Simulation summary

| Formula | Symmetry | Method | Result |
|---|---|---|---|
| Pb6MoO6(BO3)2 | Cmcm | r2SCAN+rVV10 | unit-cell volume (Z = 4) 1351 Å³; volume per atom 16.08 Å³ |
| CaBeSbH | P3m1 | DFT (r2SCAN) | unit-cell volume (Z = 1) 69.66 Å³ |
| Ce2Rh2O7 | Fd-3m | DFT (r2SCAN) | unit-cell volume (Z = 8) 1080 Å³ |
| tetragonal perovskite barium titanate | - | DFT (PBEsol) | unit-cell volume (5 atoms) 63.40 Å³; volume per atom 12.68 Å³ |
| rutile-type ruthenium dioxide | - | DFT (PBEsol) | unit-cell volume 61.67 Å³; number of formula units Z 2; volume per atom 10.28 Å³ |
| Cu2ZnSnS2Se2 | Fmm2 | PET-MAD-S 1.6 (machine-learned potential) | unit-cell volume (Z = 4) 686.7 Å³ |
| CoVO4 | Cmmm | SevenNet-0 (machine-learned potential) | unit-cell volume (12 atoms) 122.3 Å³ |
| BaP3 | C2/m | DFT (r2SCAN) | unit-cell volume 427.2 Å³; number of formula units Z 4; volume per atom 26.70 Å³ |